Simulation summary

Q: What does r²SCAN give for amorphous (SnO$_{2}$)$_{0.732}$(In$_{2}$O$_{3}$)$_{0.093}$(GeO$_{2}$)$_{0.098}$(SiO$_{2}$)$_{0.077}$ (remark: a learned potential made the glass)?
A: The static relative permittivity ε$_{r}$ is 13.7.

Q: What does r²SCAN give for amorphous (HfO$_{2}$)$_{0.52}$(La$_{2}$O$_{3}$)$_{0.13}$(TiO$_{2}$)$_{0.249}$(SiO$_{2}$)$_{0.102}$ (remark: a learned potential made the glass)?
A: The static relative permittivity ε$_{r}$ is 22.829.